First-principles data

Mg2AtBr3 (P-3m1); r2SCAN + SOC; r²SCAN bandgap including SOC 3.63 eV